DFT results

Task: estimate the r²SCAN result for Ag₂CuPd in F4̄3m, cubic.
Answer: density of electronic states at εF 0.27 per eV per atom

Task: estimate the r2SCAN+rVV10 result for K2CrP2S7 in C2/m.
Answer: formation energy per atom -0.90 eV per atom

Q: What does r²SCAN give for AgFe₄Pd₁₅ in P4/mmm, tetragonal?
A: The density of electronic states at εF is 0.61 per eV per atom.

Task: estimate the r2SCAN+U result for MnO₁₂P₃TiZn in Cc, monoclinic.
Answer: distance between the nearest phosphorus and oxygen atoms 1.49 Å, distance between the nearest titanium and oxygen atoms 1.86 Å, distance between the nearest manganese and oxygen atoms 1.87 Å and distance between the nearest zinc and oxygen atoms 2.04 Å

Q: What does r2SCAN+D3(BJ)-ATM give for Mg2Ge3O8 in C2/m (remark: doubtful: it includes the strain energy of another functional's geometry)?
A: The formation energy per atom is -2.23 eV per atom.

Task: estimate the GW (G0W0 from HSE06) result for ordered K₀.₇₅Rb₀.₂₅Cl in Cmmm, orthorhombic.
Answer: calculated direct band gap 8.428 eV

Q: What does r²SCAN give for ordered W₀.₆Mo₀.₄N in Cm, monoclinic (under biaxial strain of +1% in the (001) plane)?
A: The unit cell dimension a is 12.63 Å, the lattice parameter b is 2.894 Å, the c is 5.686 Å, the crystal density is 13.08 g cm⁻³, the mean distance to the closest neighbouring atom is 2.166 Å and the d_min(N–first shell) is 2.135 Å.

Task: estimate the r2SCAN+rVV10 result for KLaS₂ in R3̄m, rhombohedral (for T = 300 K).
Answer: grain-interior phonon thermal conductivity parallel to a at 100 nm grain size 3.9 W m⁻¹ K⁻¹, b-axis κph within one 100 nm crystallite 3.9 W m⁻¹ K⁻¹ and intragrain lattice thermal conductivity along c for a grain size of 100 nm 1.4 W m⁻¹ K⁻¹